{"formula": "trigonal lithium magnesium oxide (Li₂MgO₂)", "sg": "P3̄m1, trigonal", "xc": "DFT (r2SCAN)", "density [g/cm³]": 2.77, "energy above competing phases [meV/atom]": 29, "cohesive energy [eV/atom]": 4.46}
{"formula": "hexagonal yttrium scandium titanium boride (YSc₂Ti₃B₁₂)", "sg": "P6/mmm, hexagonal", "xc": "DFT (r2SCAN)", "density [g/cm³]": 4.35, "energy above competing phases [meV/atom]": 27, "cohesive energy [eV/atom]": 6.50, "states at Fermi level [per eV per atom]": 0.25}